Computed values

[r2SCAN+rVV10] Ag2ZnSnTeS3 (Cm, #8): binding energy of a hydrogen-like donor = 13.7 meV, orbital radius of a hydrogen-like donor = 48.0 Å, static permittivity that screens a point charge = 10.9